DFT results

At the r2SCAN+SOC level, rhombohedral HfZn<sub>3</sub>Ga<sub>3</sub> [R-3m] shows a unit cell volume (hexagonal axes, 21 atoms) of 371.3 Å³. According to DFT (r2SCAN), Mn3Si [Pm-3m] has a volume of the conventional unit cell of 50.31 Å³, a number of formula units Z of 1 and a volume per atom of 12.58 Å³. According to r2SCAN+D3(BJ), Mg2V2O7 [C2/m] has a cell volume (Z = 2) of 262.1 Å³. According to r2SCAN+rVV10, monoclinic Cs<sub>2</sub>Si<sub>2</sub>S<sub>5</sub> [C2/c] has a unit cell volume of 2161 Å³ and a number of atoms in the cell of 72. At the r2SCANh level, MnGa7Al24N32 [Cm] shows a unit cell volume of 1357 Å³, a number of formula units Z of 2 and a volume per atom of 10.60 Å³. At the PET-OMat-S (machine-learned potential) level, tetragonal Zr<sub>4</sub>Pd<sub>3</sub>PtIn<sub>8</sub> [I4/mmm] shows a conventional cell volume (32 atoms) of 642.6 Å³. At the DFT-LDA level, B2 FeCo shows a unit cell volume (Z = 1) of 21.22 Å³ and a volume per atom of 10.61 Å³. At the BLYP level, R-diniobium pentoxide shows a cell volume (Z = 2) of 206.6 Å³ and a volume per atom of 14.76 Å³.